Within HSE06, rhombohedral MnZrO3 (R3c) (temperature: 300) (remark: without scattering by spins) is found to have a lattice thermal conductivity in its best direction at 300 K by the Boltzmann equation in HSE06 of 7.36 W/(m K), a mean lattice thermal conductivity with one isotope of each element at 300 K by the Boltzmann equation in HSE06 of 6.89 W/(m K), a lattice thermal conductivity along a at 300 K by the Boltzmann equation in HSE06 of 6.61 W/(m K), a lattice thermal conductivity along b at 300 K by the Boltzmann equation in HSE06 of 6.61 W/(m K) and a lattice thermal conductivity along c at 300 K by the Boltzmann equation in HSE06 of 7.36 W/(m K). Within HSE06, monoclinic Mg2ZnTe3 (Cc) is found to have a lattice thermal conductivity in its best direction at 300 K by the Boltzmann equation in HSE06 of 11.41 W/(m K).